Simulation summary

Within DFT (r2SCAN), HgBe3S4 (P-43m, no. 215) is found to have a volume of 17.1 Å³/atom.

Within r2SCAN+rVV10, barium hydride iodide (BaHI) (P4/nmm, no. 129) (remark: without LO-TO splitting) is found to have a highest zone-center phonon of 823 cm-1.

Within r2SCAN+rVV10, C30H28N2O14Zn3 (P-1) is found to have a calculated least direct gap of 2.65 eV.

Within r2SCAN+rVV10, amorphous Ge49Se51 (remark: a learned potential made the glass) is found to have a harmonic heat capacity (100 K) of 0.231 J/(g K), a harmonic heat capacity (150 K) of 0.275 J/(g K), a harmonic heat capacity (200 K) of 0.296 J/(g K), a harmonic heat capacity (250 K) of 0.307 J/(g K), a harmonic heat capacity (300 K) of 0.313 J/(g K) and a harmonic heat capacity (400 K) of 0.320 J/(g K).

Within DFT (r2SCAN), ZrBaNaF7 (Pnma, no. 62) is found to have a hole mass (along a) of 9.5 m_e and a hole mass (along b) of 27 m_e.

Within DFT (r2SCAN), Pd2Ca2Ba (C2/m, no. 12) is found to have an absorption of a small sphere in water (400 to 700 nm) of 31 μm²/μm³ and an absorption of a small sphere in water (700 to 1350 nm) of 8.1 μm²/μm³.

Rb4HgCl6 (R-3c) was studied in r2SCAN+rVV10, where its energy above hull equals 0.0 meV/atom, its cohesive energy equals 3.01 eV/atom, its density equals 3.67 g/cm³ and its formation energy with spin-orbit coupling equals -1.924 eV/atom.

K2GeI2Cl2 (I4/mmm, no. 139) was studied in r2SCAN+rVV10, where its electrons per atom (filled shells, K 3p) equals 6.0, its band centre from the valence band top (filled shells, K 3p) equals -13.88 eV, its electrons per atom (filled shells, Ge 4s) equals 1.9, its band centre from the valence band top (filled shells, Ge 4s) equals -6.82 eV, its electrons per atom (filled shells, Ge 4p) equals 1.7 and its electrons per atom (filled shells, I 5p) equals 5.5.

Within PET-OMat-S (machine-learned potential), Sn2MnTiO8 (Immm, no. 71) is found to have a lowest optical phonon at the zone centre (negative if imaginary) of 94.12 cm⁻¹.

FeLa2Te4 (P21/m, no. 11) was studied in DFT (r2SCAN) (remark: the magnetic order is undecided), where its largest atomic moment equals 2.89 μB, its magnetisation equals 0.16 T, its size of the spin polarisation at Fermi level equals 19 % and its lead of parallel spins over the best other order equals 0.0 meV per magnetic atom.

YGe2 (Cmmm, no. 65) was studied in DFT (PBEsol), where its formation energy equals -0.66 eV/atom.

Within DFT (r2SCAN), Ga5Co2Ti4 (P2/m, no. 10) is found to have a magnetic moment of 0.00 μB/atom.

Within BLYP, AlPt9Ta2 (P4/mmm, no. 123) is found to have a density of states within about 0.4 eV of the Fermi level of 0.670 states/eV per atom.

Within r2SCAN+rVV10, PrRbS2 (R-3m, no. 166) is found to have an elastic constant (C11) of 86.9 GPa, an elastic constant (C12) of 24.7 GPa, an elastic constant (C13) of 26.1 GPa, an elastic constant (C33) of 70.1 GPa, an elastic constant (C44) of 26.9 GPa and an elastic constant (C14) of 10.1 GPa.

The (1 0 0) face of GaNiLa (P21/c, no. 14) (outermost layer La, subsurface Ga) was studied in DFT (r2SCAN), where its tensile surface stress averaged over directions equals 1.6 N/m.

Within r2SCAN+rVV10, IrNaCl6 (C2/c, no. 15) is found to have an electron density of states mass of 5.2 m_e, an effective density of conduction states at 300 K of 3e+20 per cm³, a distance to the next conduction band of its spin of 0.00 eV, a hole mass of 3.4 m_e, a hole density of states mass of 4.5 m_e and an effective density of valence states at 300 K of 2.4e+20 per cm³.